Crystal; Space group; Method; Mean interband ε2 from 800 to 2500 nm
La2Pt4AgP3; P-4m2; r2SCAN; 22
HfZr2IrAu2Al3; Amm2; r2SCAN; 31